DFT results

Compound & Symmetry & Method & Remark & Result \\
\hline
LaSb2 & P21/c & MACE-MPA-0 (machine-learned potential) & - & cell volume V 367.5 Å³; number of atoms in the cell 12 \\
TeO3 (tellurium trioxide) & C2/m & r²SCAN+D3(BJ) & - & cell volume V 218.1 Å³; number of atoms in the cell 16 \\
AuGa & P21/m & PET-MAD-S 1.6 (machine-learned potential) & doubtful & cell volume V 70.61 Å³; number of formula units Z 2; volume per atom 17.65 Å³ \\
BaSiF6 & R-3m & DFT-r2SCAN & - & cell volume V (hexagonal axes) 311.8 Å³; number of atoms in the cell 24 \\
AuBiCoIn & Pmn2_1 & DFT-PBEsol & - & cell volume V 159.2 Å³; number of formula units Z 2 \\
CaPtO3 & Cmcm & revPBE+D3 & - & cell volume V (Z = 4) 229.2 Å³ \\
YbNbO4 (ytterbium niobate) & I4_1/amd & DFT-PBEsol & - & cell volume V (Z = 4) 330.9 Å³; volume per atom 13.79 Å³ \\
Cu3O5SbSr & P1 & DFT-r2SCAN & - & cell volume V 1058 Å³; number of formula units Z 8 \\
Br2FRb & P4/mmm & r²SCAN+rVV10 & - & cell volume V (Z = 1) 115.1 Å³; volume per atom 28.78 Å³ \\
BaBi2Zn2 & I4/mmm & PET-OMat-S (machine-learned potential) & - & cell volume V 293.2 Å³; number of formula units Z 2 \\
Li2TiO3 (lithium metatitanate) & Immm & PET-MAD-S 1.6 (machine-learned potential) & - & cell volume V 102.5 Å³; number of formula units Z 2; volume per atom 8.541 Å³ \\
BaCa3O4 & Cmmm & DFT-PBEsol & - & cell volume V 245.7 Å³; number of formula units Z 2 \\
ReRu3 & P6_3/mmc & SevenNet-0 (machine-learned potential) & - & cell volume V 113.5 Å³; number of atoms in the cell 8 \\
spinel CdS4Y2 & - & SevenNet-0 (machine-learned potential) & - & cell volume V 1448 Å³; number of atoms in the cell 56 \\
AsB3Ga3N5 & P3m1 & r²SCAN+rVV10 & - & cell volume V (12 atoms) 121.0 Å³; volume per atom 10.08 Å³ \\
Nb2Sn & Cmmm & SG4 & - & cell volume V 222.2 Å³; number of atoms in the cell 12 \\